Calculated properties

formula & symmetry & theory & result \\
\hline
SrZrAs2O8 & C2/m & PBEsol & unit cell volume 359.2 Å³; number of atoms in the cell 24 \\
hexagonal perovskite Ba$_3$CaRu$_2$O$_9$ & - & r²SCAN & unit cell volume (30 atoms) 440.7 Å³; volume per atom 14.69 Å³ \\